Computed values

When HfNiPt [P4/nmm] is calculated with DFT-r2SCAN, the energy above hull (E_hull) is 83 meV per atom, the atomisation energy per atom is 6.39 eV/atom, the density of states at the Fermi level is 0.37 per eV per atom, the Sommerfeld parameter γ from the bare DOS at E_F is 2.61 mJ/(mol K²), the crystallographic density D_x is 14.91 g/cm³ and the formation energy E_f calculated with spin–orbit coupling (SOC) is -0.824 eV/atom.
When IrCo₂PdGa₄ [C2/m] (chemically ordered, R3̄m) is calculated with PBEsol+DMFT, the Sommerfeld parameter γ is 43.088 mJ/(mol K²).
When La2AgAu3Al4 [P-4m2] is calculated with DFT-r2SCAN, the energy above hull (E_hull) is 0.0 meV per atom, the atomisation energy per atom is 4.28 eV/atom, the density of states at the Fermi level is 0.55 per eV per atom, the Sommerfeld parameter γ from the bare DOS at E_F is 12.9 mJ/(mol K²), the crystallographic density D_x is 8.63 g/cm³ and the formation energy E_f calculated with spin–orbit coupling (SOC) is -0.770 eV/atom.
When Sc₈PSe₃S₃ [R3̄m] is calculated with DFT-r2SCAN, the energy above hull (E_hull) is 39 meV per atom, the atomisation energy per atom is 5.29 eV/atom, the density of states at the Fermi level is 0.46 per eV per atom, the Sommerfeld parameter γ from the bare DOS at E_F is 16.2 mJ/(mol K²) and the crystallographic density D_x is 4.03 g/cm³.
When Na₃SnAs₃ [Cm] is calculated with r²SCAN+rVV10, the energy above hull (E_hull) is 49 meV per atom, the atomisation energy per atom is 2.72 eV/atom, the density of states at the Fermi level is 0.06 per eV per atom, the Sommerfeld parameter γ from the bare DOS at E_F is 0.98 mJ/(mol K²), the crystallographic density D_x is 3.88 g/cm³ and the formation energy E_f calculated with spin–orbit coupling (SOC) is -0.423 eV/atom.
When beta-beryllium oxide (BeO) is calculated with DFT-PBEsol, the frequency of the lowest Γ-point optical mode (negative values denote imaginary frequencies) is 180.9 cm^-1, the C_p at 300 K is 26.28 J/(mol K) and the entropy at 298.15 K is 14.840 J/(mol K). When BeO (P63mc) is measured, the heat capacity is 25.8 J/(mol K) (300 K, 99.5% BeO). When BeO (bromellite, P63mc) is measured, the standard entropy is 3.37 cal/(mol K) (298 K).
We ran DFT-r2SCAN on Ta₂Ru₅ZnB₂ [P4/mbm] and found that its energy above hull (E_hull) is 0.0 meV per atom, its atomisation energy per atom is 6.62 eV/atom, its density of states at the Fermi level is 0.46 per eV per atom, its Sommerfeld parameter γ from the bare DOS at E_F is 10.8 mJ/(mol K²), its crystallographic density D_x is 12.48 g/cm³ and its formation energy E_f calculated with spin–orbit coupling (SOC) is -0.497 eV/atom.
When MoTeSe [P6₃mc] is calculated with a learned potential, harmonic, on a structure that the potential relaxed and DFT didn't, the ω_upper/ω_lower of the lowest phonon gap (MLIP, 1 if none) is 1.24, the zero-point vibrational energy (ZPVE) from a machine-learning interatomic potential is 33.8 meV per atom and the MLIP vibrational entropy S_vib at 298 K is 95.4 J/(mol K).